Crystal, Symmetry, Method, Remark, Total magnetic moment [μB/formula unit]
CrFe2ScN, P4/mmm, r²SCAN+SOC, another spin order may be lower, 1.74
CrNb2Te6, P-1, r²SCAN+rVV10, -, 0.00
hexagonal Zr₆In₃N₄, "P6₃/mmc, hexagonal", DFT-r2SCAN, -, 0.00
tetragonal Mg₃Rb₄F₁₀, "I4/mmm, tetragonal", DFT-r2SCAN, -, 0.00
trigonal GaNi₁₁Ge₆O₂₄, "P3̄m1, trigonal", DFT-r2SCAN, the magnetic order is undecided, 21.31
D022 Pd₃V, -, DFT-PBEsol, -, 0.32
Y5Sn3, P63/mcm, r²SCAN+D4, -, 0.27
hexagonal Be₃SrO₄, "P6̄2c, hexagonal", DFT-r2SCAN, -, 0.00
monoclinic InCo₂AgTe₆, "P2₁, monoclinic", r²SCAN+rVV10, the magnetic order is undecided, 2.0
monoclinic Zn₃Ni₃As₄O₁₆, "P2₁/c, monoclinic", r²SCAN+U, -, 0.00
MoFe2ScN, P4/mmm, DFT-PBEsol, -, 0.00
orthorhombic NiRh₇, "Immm, orthorhombic", DFT-PBEsol, another spin order may be lower, 1.99
hexagonal Al₅Ca₃Ba₂Si₅, "P6̄m2, hexagonal", DFT-r2SCAN, -, 0.00
L12 Pt₃Mn, -, DFT (LDA), -, 4.03
cubic Al₂Fe₃Si₃O₁₂, "Ia3̄d, cubic", DFT (LDA), in its own antiferromagnetic order, 0.00
Cu5Hg2BeGe2Te10, C2, DFT-r2SCAN, -, 0.00
Li6SrRh2, P6/mmm, DFT-r2SCAN, -, 0.00
TiAl3-type Pt₃V, -, LDA+SOC, -, 0.27
pyrite-type RhSe₂, "Pa3̄, cubic", LAK, -, 0.00
rhombohedral Fe₂O₃, "R3m, rhombohedral", r²SCAN+U, -, 0.00
orthorhombic BaTlCsTe₃, "Cmcm, orthorhombic", DFT-PBE, -, 0.00
Sc4Ag3Zn2, C2/m, DFT-r2SCAN, -, 0.74
RuPtAl2, P4/mmm, DFT-r2SCAN, -, 0.00
tetragonal VCuBr₄, "P4̄2c, tetragonal", DFT-r2SCAN, the magnetic order is undecided, 2.00